Calculations on TiSi₂(001) (Fddd)/Ag₂BaGeS₄(110) with r²SCAN+rVV10 (remark: this method failed a lab check: work of separation) yield an ideal work of separation of 1.25 J m⁻².

Calculations on CTe2 (Pbcn) with rVV10 yield an average volume per atom of 33.7 Å^3/atom.

With r²SCAN+rVV10 with HSE06 band edges, we obtain for single-layer phosphorene in contact with ZrSiS (remark: this method failed a lab check: a barrier's change between two contacts, against spectra) a Schottky barrier to the conduction band of 0.840 eV and a Schottky barrier to the valence band of 0.678 eV.

Calculations on holes in monoclinic SVPO (C2/m, no. 12) with HSE06 + spin-orbit coupling (remark: The holes are so heavy that they may hop rather than move in bands, which the calculation assumes) yield a peak relaxation-time-normalized power factor at 300 K of 8.0 ×10¹⁰ W/(m K² s), a peak relaxation-time-normalized power factor at 600 K of 11 ×10¹⁰ W/(m K² s) and a peak relaxation-time-normalized power factor at 900 K of 11 ×10¹⁰ W/(m K² s).

Calculations on tetragonal InRu₃Nb₂(1 1 0) surface (P4/mmm, no. 123) (4.5 Å film) with GGA-PBEsol yield an electronic density of states near the Fermi level (within about 0.2 eV) of 0.861 states/eV per atom.

With r²SCAN, we obtain for tetragonal Y₂CaAs₂ (P4/mbm, no. 127) an imaginary part of the interband dielectric function at 0.5 eV of 19, an imaginary part of the interband dielectric function at 0.75 eV of 17, an imaginary part of the interband dielectric function at 1 eV of 16, an imaginary part of the interband dielectric function at 1.25 eV of 15, an imaginary part of the interband dielectric function at 1.5 eV of 8.7 and an imaginary part of the interband dielectric function at 2 eV of 11.

Calculations on rhombohedral arsenous iodide (R-3, no. 148) with PBE+D3 (remark: it relaxed far from the starting structure) yield a ΔEf of -0.18 eV/atom. In the lab, it shows a formation enthalpy of -58.2 kJ/mol (D0_5, trigonal, 298 K).

Calculations on tetragonal Pd₃FeSc₄ (P4/mmm, no. 123) with r²SCAN yield a mean atoms-in-molecules (AIM) basin volume for Sc of 11.0 Å³, a mean atoms-in-molecules (AIM) basin volume for Fe of 22.1 Å³ and a mean atoms-in-molecules (AIM) basin volume for Pd of 24.5 Å³.